Calculated properties

When AgCl3 (P-6m2, No. 187) is calculated with GGA-PBE, the calculated smallest direct gap is 1.43 eV.
We ran GGA-PBE on Ca2EuPt3P3 (P-62m) and found that its density is 8.21 g cm⁻³, its formation energy with respect to competing phases is 18 meV per atom, its E_coh is 4.81 eV/atom and its density of states at the Fermi energy is 0.66 per eV per atom.
We ran PBE+D3(BJ) on a 2D slab of TaSnSe4 (P2/m, No. 10) (1 layer) and found that its cleavage energy Ecl is 0.44 J/m².
When SrPd2ZnGa (I4mm) is calculated with r²SCAN, the density is 7.26 g cm⁻³ and the density of states at the Fermi energy is 0.56 per eV per atom.
When Nb3W (Fm-3m, No. 225) is calculated with GGA-PBE, the cell volume per atom is 17.4 Å3/atom.
We ran r2SCAN+rVV10 on Rb3Sb2Br9 (P-3m1, No. 164) and found that its density is 4.07 g cm⁻³, its formation energy with respect to competing phases is 14 meV per atom and its E_coh is 2.80 eV/atom.
When NeLaOBr (P4/nmm, No. 129) is calculated with r2SCAN+rVV10, the magnetization M is 0.00 μB/atom.
When LaAl6 (Pm-3m, No. 221) is calculated with MACE-MPA-0 (machine-learned potential), the lowest zone-center optical phonon frequency (negative if imaginary) is -139.8 cm^-1.